Calculated properties

- SrCa4CdS6 (space group C2/m): DFT-PBEsol unit cell volume (24 atoms) 543.0 Å³